compound	space group	theory	result
cubic AuLi3	No. 225	r²SCAN	volume of the conventional unit cell (16 atoms) 245.2 Å³
tetragonal Mn2BaP2	No. 139	SCAN	volume of the conventional unit cell 210.4 Å³; number of formula units Z 2
Rb2YInF6	C2/c	r²SCAN	volume of the conventional unit cell (40 atoms) 830.8 Å³
tetragonal Bi8Ni3Gd4	No. 111	r²SCAN	volume of the conventional unit cell 386.8 Å³; number of atoms in the cell 15
SrZnCdF6	P312	AM05	volume of the conventional unit cell 140.4 Å³; number of formula units Z 1
orthorhombic HfTi2CN2	No. 44	r²SCAN	volume of the conventional unit cell (Z = 2) 126.1 Å³
cubic SnRbCsI6	No. 216	revPBE	volume of the conventional unit cell (36 atoms) 1948 Å³
trigonal InYCaBr6	No. 163	r²SCAN+rVV10	volume of the conventional unit cell 635.9 Å³; number of formula units Z 2
triclinic ZnLi2Br2I2	No. 1	HSE06	volume of the conventional unit cell (Z = 1) 223.4 Å³
trigonal Zn5Hg3S6Te2	No. 156	HISS+SOC	volume of the conventional unit cell 380.3 Å³; number of formula units Z 1; volume per atom 23.77 Å³
La12InSn3	P4/mmm	r²SCAN	volume of the conventional unit cell (16 atoms) 517.8 Å³
FeCoB	Fmmm	SCAN	volume of the conventional unit cell (Z = 8) 209.7 Å³